Calculated properties

## intermetallic Sr$_2$PtZn (P2$_1$/m, No. 11)
r2SCAN meta-GGA results
formation energy per atom: -0.64 eV per atom

## Sc2SeP (P63/mmc)
HSE06 hybrid DFT results
formation energy per atom: -1.85 eV per atom

## Zr2TiAl (Fm-3m)
RPA@PBEsol results
remark: doubtful: it includes the strain energy of another functional's geometry
formation energy per atom: -0.15 eV per atom

## titanium cobalt germanide TiCoGe (Pnma, No. 62)
r2SCAN meta-GGA results
formation energy per atom: -0.57 eV per atom

## BiBr$_2$F (Immm, No. 71)
r2SCAN+D4 results
formation energy per atom: -1.38 eV per atom

## strontium molybdenum oxide Sr$_2$MoO$_4$ (Pbca, No. 61)
r2SCAN+U results
formation energy per atom: -2.77 eV per atom

## Sr2Pt7O18 (P-1)
r2SCAN meta-GGA results
formation energy per atom: -1.02 eV per atom

## IrTe5 (C2/m)
r2SCAN+SOC results
remark: doubtful: it includes the strain energy of another functional's geometry
formation energy per atom: -0.11 eV per atom

## intermetallic BaPtZn (P$\bar{6}$m2, No. 187)
r2SCAN meta-GGA results
formation energy per atom: -0.73 eV per atom

## calcium hafnium oxide Ca$_3$Hf$_2$O$_7$ (I4/mmm, No. 139)
r2SCAN meta-GGA results
formation energy per atom: -3.43 eV per atom

## intermetallic HfCoGa$_5$ (P4/mmm, No. 123)
r2SCAN meta-GGA results
formation energy per atom: -0.34 eV per atom

## intermetallic ZrAuGa (Pnma, No. 62)
SOGGA results
remark: doubtful: it includes the strain energy of another functional's geometry
formation energy per atom: -0.68 eV per atom